| Crystal | Symmetry | Method | Remark | Result |
|---|---|---|---|---|
| Pd on AlSb(110) | - | r2SCAN with HSE06 band edges | this method failed a lab check: a barrier's change between two contacts on one III–V crystal; this method failed a lab check: a barrier's change between two nitrides or other such compounds on Si or Ge | Schottky barrier to the conduction band 0.95 eV; Schottky barrier to the valence band 0.62 eV |
| orthorhombic Hf3PN6 | Cmc21 | DFT-r2SCAN | - | absorption cross section per unit volume of a small sphere in water from 400 to 700 nm 6.4 μm²/μm³; absorption cross section per unit volume of a small sphere in water from 700 to 1350 nm 10 μm²/μm³ |